Simulation summary

Task: estimate the GW (G0W0 from r²SCAN) result for cubic Ca3NF3 (Pm-3m) (start: r²SCAN).
Answer: calculated electronic band gap 4.34 eV

Task: estimate the HSE06 result for La3As2S (Immm).
Answer: calculated electronic band gap 0.00 eV

Q: What does HSE06+D3 give for tetragonal Li5SbTe (P4/mmm)?
A: The calculated electronic band gap is 1.29 eV.

Q: What does rSCAN give for Zr2S3 (C2/m) (-2.25% uniaxial strain along [100], other dimensions held)?
A: The calculated electronic band gap is 0.00 eV.

Task: estimate the LAK result for MgZn2Hg3S5Se (Cm).
Answer: calculated electronic band gap 1.08 eV

Task: estimate the HSE06 result for monoclinic RbKTl2BrCl3 (Pm).
Answer: calculated electronic band gap 4.45 eV

Task: estimate the HSE06 result for the (11-20) surface plane of rhombohedral Ge5S2Se2Te (R3m) (thickness t = 7.8 Å).
Answer: calculated electronic band gap 1.43 eV

Task: estimate the LDA result for monoclinic Y2H2SeS3 (Pm) (uniaxial strain ∥ [010]: -1.5%).
Answer: calculated electronic band gap 1.69 eV

Task: estimate the HSE06 result for a configurationally random alloy of Fe0.75Ni0.25WO4 (P2/c).
Answer: calculated electronic band gap 2.26 eV

Q: What does HSE06 give for orthorhombic Al5Ga3N8 (C222) (+1.5% strain along [100], no Poisson relaxation)?
A: The calculated electronic band gap is 3.64 eV.

Task: estimate the r²SCAN+rVV10 result for Cs3Ag2BaCl9 (P-3m1).
Answer: calculated electronic band gap 0.00 eV

Task: estimate the HSE06 result for LiBa2AsO (P21/m).
Answer: calculated electronic band gap 1.62 eV